First-principles data

monoclinic La3BCCl3 (P2_1/m, No. 11) was studied in r²SCAN, where its La 5d orbital occupancy per atom equals 1.8, its occupied La 5d band centre relative to EF equals -3.16 eV, its La 4f orbital occupancy per atom equals 0.2, its occupied La 4f band centre relative to EF equals -2.72 eV, its B 2p orbital occupancy per atom equals 2.2 and its occupied B 2p band centre relative to EF equals -3.46 eV. Within r2SCAN+SOC, free holes in cryolite-type sodium hexafluorogallate (remark: The holes are so heavy that they may hop rather than move in bands, which the calculation assumes) is found to have a Seebeck coefficient (1e+18 cm⁻³ doping, 900 K) of 955 μV/K, a Seebeck coefficient (1e+19 cm⁻³ doping, 900 K) of 757 μV/K, a Seebeck coefficient (1e+20 cm⁻³ doping, 900 K) of 559 μV/K and a Seebeck coefficient (1e+21 cm⁻³ doping, 900 K) of 361 μV/K. Within SOGGA11, tetragonal ScAsSe (I4/mmm, No. 139) is found to have an elastic stiffness constant C44 of 34.56 GPa, a Poisson's ratio (Hill) of 0.271, a longitudinal wave speed cL in a polycrystal of 5.420 km/s, a polycrystalline transverse sound velocity of 3.036 km/s and a θD from the mean sound velocity of 373.2 K. Within r2SCAN+U, monoclinic LiCrCO7S (P2_1, No. 4) is found to have a NN C–O separation of 1.23 angstrom, a NN S–O separation of 1.47 angstrom, a NN Li–O separation of 1.87 angstrom and a NN Cr–O separation of 1.96 angstrom. MgRhIrZn (F-43m) was studied in r²SCAN, where its ε″ (interband, 3 eV) equals 11 and its ε″ (interband, 5 eV) equals 6.5. tetragonal Zn3AgPt12 (P4/mmm, No. 123) was studied in r²SCAN, where its ħω_p (intraband, unscreened) equals 5.33 eV, its minimum unscreened plasma energy over polarizations equals 5.22 eV, its localized surface plasmon resonance quality factor −ε1/ε2 at 633 nm equals 0.59, its fraction of incident sunlight absorbed by an opaque specimen equals 28 %, its visible light transmittance of a 10 nm film equals 20 % and its bandwidth of hyperbolic dispersion equals 0.00 eV. Within r2SCAN+rVV10, monoclinic Pt2Y6Te3Se (C2/m, No. 12) is found to have an Y 4d orbital occupancy per atom of 2.0, an occupied Y 4d band centre relative to EF of -2.96 eV, a Pt 5d orbital occupancy per atom of 8.9, an occupied Pt 5d band centre relative to EF of -3.82 eV, a Te 5s orbital occupancy per atom of 1.7 and an occupied Te 5s band centre relative to EF of -12.12 eV. Within r²SCAN, hexagonal Zr3YN4 (P6_3mc, No. 186) is found to have a total magnetic moment per atom of 0.00 μB per atom. HZO (P2/c, No. 13) was studied in PET-OMAD-S (machine-learned potential), where its lowest optical phonon frequency at Γ (imaginary shown as negative) equals 105.7 cm^-1. A titanium self-interstitial (Ti_i) in monoclinic Ti3PbO7 (P2_1/m, No. 11) was studied in r2SCAN with HSE06 band edges (remark: further charges may be stable), where its ZPL position for hole capture by a center of charge +3 equals 2.85 eV, its E_rel (h⁺ capture at q = +3) equals 0.67 eV, its avg. phonon energy (h⁺ capture at q = +3) equals 86 meV, its lower limit on the Huang–Rhys factor for hole capture by a center of charge +3 equals 7.8, its crossing-point barrier for nonradiative multiphonon hole capture by the center in charge state +3 equals 1.77 eV and its vertical emission energy for radiative hole capture by the +3 state equals 2.18 eV. Within r²SCAN, YCo2B2 (I4/mmm) is found to have an EFG Vzz (B) of 1.01 ×10²¹ V/m², an EFG asymmetry parameter η at the B site of 0.00, an abs(CQ) for B of 0.991 MHz and a highest-frequency B NQR line of 0.495 MHz. Within r²SCAN, the (0 1 0) surface plane of monoclinic FeBi4S7 (C2/m, No. 12) (top layer FeBi4S7, then FeBi4S7) is found to have a perpendicular relaxation of the outermost iron atoms away from the slab's central plane of -0.69 angstrom.